Simulation summary

HSE06 with spin–orbit coupling run on B6O18Pb8Zn in R-3, rhombohedral, p-type transport finished: highest power factor over relaxation time (300 K) = 6.0 ×10¹⁰ W/(m K² s), highest power factor over relaxation time (600 K) = 9.4 ×10¹⁰ W/(m K² s), highest power factor over relaxation time (900 K) = 11 ×10¹⁰ W/(m K² s)
r2SCAN with spin–orbit coupling run on Al2GeN4Zn in I-42m, tetragonal, n-type carriers finished: highest power factor over relaxation time (with a coefficient of at least 100 microvolt per K, 900 K) = 11 ×10¹⁰ W/(m K² s)
HSE06 with spin–orbit coupling run on Li2O3Te in C2/c, monoclinic, n-type carriers finished: highest power factor over relaxation time (300 K) = 8.4 ×10¹⁰ W/(m K² s), highest power factor over relaxation time (600 K) = 14 ×10¹⁰ W/(m K² s), highest power factor over relaxation time (900 K) = 17 ×10¹⁰ W/(m K² s)
HSE06 with spin–orbit coupling run on BaMgO6SrW in F-43m, cubic, p-type transport finished: highest power factor over relaxation time (300 K) = 34 ×10¹⁰ W/(m K² s), highest power factor over relaxation time (600 K) = 64 ×10¹⁰ W/(m K² s), highest power factor over relaxation time (900 K) = 77 ×10¹⁰ W/(m K² s)
HSE06 with spin–orbit coupling run on Nb2PdS6 in C2/m, monoclinic, n-type carriers finished: highest power factor over relaxation time (with a coefficient of at least 100 microvolt per K, 900 K) = 33 ×10¹⁰ W/(m K² s)
r2SCAN with spin–orbit coupling run on Ba2ZrS4 in I4/mmm, electrons (remark: The undoped crystal's own electrons and holes change the coefficient by 10 μV/K or more up to 10¹⁸ per cm³ at 900 K, and the second set's often at heavier doping and lower temperature too. Those values hang on the gap, and on giving electrons and holes the same relaxation time. r2SCAN usually makes a gap too narrow. HSE06 gives these bands a gap of 1.35 eV) finished: highest power factor over relaxation time (300 K) = 7.3 ×10¹⁰ W/(m K² s), highest power factor over relaxation time (600 K) = 14 ×10¹⁰ W/(m K² s), highest power factor over relaxation time (900 K) = 20 ×10¹⁰ W/(m K² s)
r2SCAN with spin–orbit coupling run on AgBi2CuO2Se2 in P-4m2, tetragonal, n-type carriers (remark: The undoped crystal's own electrons and holes change the coefficient by 10 μV/K or more up to 10¹⁸ per cm³ at 600 K and up to 10¹⁹ at 900 K, and the second set's often at heavier doping and lower temperature too. Those values hang on the gap, and on giving electrons and holes the same relaxation time. r2SCAN usually makes a gap too narrow. HSE06 gives these bands a gap of 0.83 eV) finished: highest power factor over relaxation time (with a coefficient of at least 100 microvolt per K, 300 K) = 2.6 ×10¹⁰ W/(m K² s), highest power factor over relaxation time (with a coefficient of at least 100 microvolt per K, 600 K) = 9.5 ×10¹⁰ W/(m K² s), highest power factor over relaxation time (with a coefficient of at least 100 microvolt per K, 900 K) = 23 ×10¹⁰ W/(m K² s)
HSE06 with spin–orbit coupling run on Ca6FGe2N in Fm-3m, cubic, n-type carriers finished: highest power factor over relaxation time (300 K) = 4.9 ×10¹⁰ W/(m K² s), highest power factor over relaxation time (600 K) = 13 ×10¹⁰ W/(m K² s), highest power factor over relaxation time (900 K) = 24 ×10¹⁰ W/(m K² s)
HSE06 with spin–orbit coupling run on orthorhombic LaGaO3 in Pnma, holes finished: highest power factor over relaxation time (300 K) = 50 ×10¹⁰ W/(m K² s), highest power factor over relaxation time (600 K) = 66 ×10¹⁰ W/(m K² s), highest power factor over relaxation time (900 K) = 69 ×10¹⁰ W/(m K² s)
r2SCAN with spin–orbit coupling run on Ag2SSnTe3Zn in Cm, monoclinic, n-type carriers (remark: The undoped crystal's own electrons and holes change the coefficient by 10 μV/K or more up to 10¹⁸ per cm³ at 300 K, up to 10¹⁹ at 600 K and up to 10²⁰ at 900 K, and the second set's often at heavier doping and lower temperature too. Those values hang on the gap, and on giving electrons and holes the same relaxation time. r2SCAN usually makes a gap too narrow. HSE06 gives these bands a gap of 0.39 eV) finished: highest power factor over relaxation time (300 K) = 3.7 ×10¹⁰ W/(m K² s), highest power factor over relaxation time (600 K) = 12 ×10¹⁰ W/(m K² s), highest power factor over relaxation time (900 K) = 23 ×10¹⁰ W/(m K² s)
HSE06 with spin–orbit coupling run on BHfRh3 in Pm-3m, cubic, n-type carriers finished: highest power factor over relaxation time (with a coefficient of at least 100 microvolt per K, 600 K) = 8.6 ×10¹⁰ W/(m K² s)
r2SCAN with spin–orbit coupling run on Al2O5Sr2 in Ima2, orthorhombic, n-type carriers finished: highest power factor over relaxation time (300 K) = 2.8 ×10¹⁰ W/(m K² s), highest power factor over relaxation time (600 K) = 7.5 ×10¹⁰ W/(m K² s), highest power factor over relaxation time (900 K) = 13 ×10¹⁰ W/(m K² s)
r2SCAN with spin–orbit coupling run on vacancy-ordered double perovskite Cl6Cs2Pt, n-type carriers finished: highest power factor over relaxation time (300 K) = 11 ×10¹⁰ W/(m K² s), highest power factor over relaxation time (600 K) = 23 ×10¹⁰ W/(m K² s), highest power factor over relaxation time (900 K) = 30 ×10¹⁰ W/(m K² s)
r2SCAN with spin–orbit coupling run on AlGa2Sb3 in I-4m2, tetragonal, p-type transport (remark: The undoped crystal's own electrons and holes change the coefficient by 10 μV/K or more up to 10¹⁹ per cm³ at 900 K, and the second set's often at heavier doping and lower temperature too. Those values hang on the gap, and on giving electrons and holes the same relaxation time. r2SCAN usually makes a gap too narrow. HSE06 gives these bands a gap of 0.96 eV) finished: highest power factor over relaxation time (600 K) = 17 ×10¹⁰ W/(m K² s), highest power factor over relaxation time (900 K) = 35 ×10¹⁰ W/(m K² s)
r2SCAN with spin–orbit coupling run on AlLaO6W in P312, trigonal, p-type transport finished: highest power factor over relaxation time (300 K) = 15 ×10¹⁰ W/(m K² s), highest power factor over relaxation time (600 K) = 28 ×10¹⁰ W/(m K² s), highest power factor over relaxation time (900 K) = 33 ×10¹⁰ W/(m K² s)
r2SCAN with spin–orbit coupling run on SrLu2O4 in Cmcm, electrons finished: highest power factor over relaxation time (300 K) = 3.9 ×10¹⁰ W/(m K² s), highest power factor over relaxation time (600 K) = 11 ×10¹⁰ W/(m K² s), highest power factor over relaxation time (900 K) = 20 ×10¹⁰ W/(m K² s)
r2SCAN with spin–orbit coupling run on PtSnTe in Pca2_1, orthorhombic, n-type carriers (remark: The undoped crystal's own electrons and holes change the coefficient by 10 μV/K or more up to 10¹⁹ per cm³ at 300 K, up to 10²⁰ at 600 K and up to 10²⁰ at 900 K, and the second set's often at heavier doping and lower temperature too. Those values, of which some even have their sign reversed, hang on the gap, and on giving electrons and holes the same relaxation time. r2SCAN usually makes a gap too narrow. HSE06 gives these bands a gap of 0.17 eV) finished: highest power factor over relaxation time (with a coefficient of at least 100 microvolt per K, 300 K) = 3.8 ×10¹⁰ W/(m K² s), highest power factor over relaxation time (with a coefficient of at least 100 microvolt per K, 600 K) = 22 ×10¹⁰ W/(m K² s), highest power factor over relaxation time (with a coefficient of at least 100 microvolt per K, 900 K) = 51 ×10¹⁰ W/(m K² s)
r2SCAN with spin–orbit coupling run on As2BaMgSr in Cmc2_1, orthorhombic, p-type transport finished: highest power factor over relaxation time (300 K) = 6.2 ×10¹⁰ W/(m K² s), highest power factor over relaxation time (600 K) = 17 ×10¹⁰ W/(m K² s), highest power factor over relaxation time (900 K) = 27 ×10¹⁰ W/(m K² s)
HSE06 with spin–orbit coupling run on LaO3Y in Imma, orthorhombic, p-type transport finished: highest power factor over relaxation time (with a coefficient of at least 100 microvolt per K, 300 K) = 5.9 ×10¹⁰ W/(m K² s)
HSE06 with spin–orbit coupling run on Sr2CaP2 in Cmc21, electrons finished: highest power factor over relaxation time (with a coefficient of at least 100 microvolt per K, 300 K) = 3.3 ×10¹⁰ W/(m K² s), highest power factor over relaxation time (with a coefficient of at least 100 microvolt per K, 600 K) = 11 ×10¹⁰ W/(m K² s)
r2SCAN with spin–orbit coupling run on AuCa2N in Cmcm, orthorhombic, p-type transport (remark: The undoped crystal's own electrons and holes change the coefficient by 10 μV/K or more up to 10²⁰ per cm³ at 300 K, up to 10²⁰ at 600 K and up to 10²¹ at 900 K, and the second set's often at heavier doping and lower temperature too. Those values, of which some even have their sign reversed, hang on the overlap, and on giving electrons and holes the same relaxation time. r2SCAN can close a real gap. HSE06 gives these bands no gap) finished: highest power factor over relaxation time (600 K) = 17 ×10¹⁰ W/(m K² s), highest power factor over relaxation time (900 K) = 9.7 ×10¹⁰ W/(m K² s)
r2SCAN with spin–orbit coupling run on O6Rh2U in P4_2/mnm, tetragonal, p-type transport (remark: The undoped crystal's own electrons and holes change the coefficient by 10 μV/K or more up to 10¹⁹ per cm³ at 600 K and up to 10²⁰ at 900 K, and the second set's often at heavier doping and lower temperature too. Those values hang on the gap, and on giving electrons and holes the same relaxation time. r2SCAN usually makes a gap too narrow. HSE06 gives these bands a gap of 1.96 eV) finished: highest power factor over relaxation time (300 K) = 20 ×10¹⁰ W/(m K² s), highest power factor over relaxation time (600 K) = 33 ×10¹⁰ W/(m K² s), highest power factor over relaxation time (900 K) = 36 ×10¹⁰ W/(m K² s)
r2SCAN with spin–orbit coupling run on AsMgPSi in I2_12_12_1, orthorhombic, p-type transport finished: highest power factor over relaxation time (with a coefficient of at least 100 microvolt per K, 300 K) = 21 ×10¹⁰ W/(m K² s)
HSE06 with spin–orbit coupling run on luzonite Ga3AlAs4 in P-43m, electrons finished: highest power factor over relaxation time (300 K) = 15 ×10¹⁰ W/(m K² s), highest power factor over relaxation time (600 K) = 52 ×10¹⁰ W/(m K² s), highest power factor over relaxation time (900 K) = 110 ×10¹⁰ W/(m K² s)
r2SCAN with spin–orbit coupling run on As2BeK4 in R-3m, rhombohedral, n-type carriers finished: highest power factor over relaxation time (300 K) = 2.2 ×10¹⁰ W/(m K² s), highest power factor over relaxation time (600 K) = 6.1 ×10¹⁰ W/(m K² s), highest power factor over relaxation time (900 K) = 11 ×10¹⁰ W/(m K² s)
HSE06 with spin–orbit coupling run on ordered Hf0.5Ti0.5O2 in P1, triclinic, n-type carriers (remark: The electrons are so heavy that they may hop rather than move in bands, which the calculation assumes) finished: highest power factor over relaxation time (300 K) = 6.7 ×10¹⁰ W/(m K² s), highest power factor over relaxation time (600 K) = 8.9 ×10¹⁰ W/(m K² s), highest power factor over relaxation time (900 K) = 10 ×10¹⁰ W/(m K² s)
HSE06 with spin–orbit coupling run on ThNI in P4/nmm, holes finished: highest power factor over relaxation time (300 K) = 6.1 ×10¹⁰ W/(m K² s), highest power factor over relaxation time (600 K) = 22 ×10¹⁰ W/(m K² s), highest power factor over relaxation time (900 K) = 39 ×10¹⁰ W/(m K² s)
r2SCAN with spin–orbit coupling run on Hg3ZnS4 in P-43m, holes (remark: The undoped crystal's own electrons and holes change the coefficient by 10 μV/K or more up to 10¹⁹ per cm³ at 600 K and up to 10¹⁹ at 900 K, and the second set's often at heavier doping and lower temperature too. Those values, of which some even have their sign reversed, hang on the gap, and on giving electrons and holes the same relaxation time. r2SCAN usually makes a gap too narrow. HSE06 gives these bands a gap of 1.04 eV) finished: highest power factor over relaxation time (300 K) = 17 ×10¹⁰ W/(m K² s), highest power factor over relaxation time (600 K) = 46 ×10¹⁰ W/(m K² s), highest power factor over relaxation time (900 K) = 79 ×10¹⁰ W/(m K² s)
r2SCAN with spin–orbit coupling run on ordered In0.25Al0.75As in P-43m, cubic, p-type transport finished: highest power factor over relaxation time (300 K) = 10 ×10¹⁰ W/(m K² s), highest power factor over relaxation time (600 K) = 38 ×10¹⁰ W/(m K² s), highest power factor over relaxation time (900 K) = 74 ×10¹⁰ W/(m K² s)
r2SCAN with spin–orbit coupling run on rock-salt LuBi in Fm-3m, electrons (remark: The undoped crystal's own electrons and holes change the coefficient by 10 μV/K or more up to 10²¹ per cm³ at 300 K, up to 10²¹ at 600 K and up to 10²¹ at 900 K, and the second set's often at heavier doping and lower temperature too. Those values hang on the overlap, and on giving electrons and holes the same relaxation time. r2SCAN can close a real gap. HSE06 gives these bands no gap) finished: highest power factor over relaxation time (300 K) = 1.2 ×10¹⁰ W/(m K² s), highest power factor over relaxation time (600 K) = 4.7 ×10¹⁰ W/(m K² s), highest power factor over relaxation time (900 K) = 10 ×10¹⁰ W/(m K² s)
r2SCAN with spin–orbit coupling run on Cu2S4SiZn in Pmn2_1, orthorhombic, p-type transport finished: highest power factor over relaxation time (300 K) = 7.1 ×10¹⁰ W/(m K² s), highest power factor over relaxation time (600 K) = 24 ×10¹⁰ W/(m K² s), highest power factor over relaxation time (900 K) = 38 ×10¹⁰ W/(m K² s)
r2SCAN with spin–orbit coupling run on Ag2KS4Sb in I-42m, tetragonal, p-type transport (remark: The undoped crystal's own electrons and holes change the coefficient by 10 μV/K or more up to 10¹⁹ per cm³ at 900 K, and the second set's often at heavier doping and lower temperature too. Those values hang on the gap, and on giving electrons and holes the same relaxation time. r2SCAN usually makes a gap too narrow. HSE06 gives these bands a gap of 1.28 eV) finished: highest power factor over relaxation time (with a coefficient of at least 100 microvolt per K, 300 K) = 3.2 ×10¹⁰ W/(m K² s), highest power factor over relaxation time (with a coefficient of at least 100 microvolt per K, 600 K) = 12 ×10¹⁰ W/(m K² s)